First-principles data

According to DFT-r2SCAN, C4Ge5Si in Cm has a unit cell volume of 270.2 Å³ and a number of atoms in the cell of 20.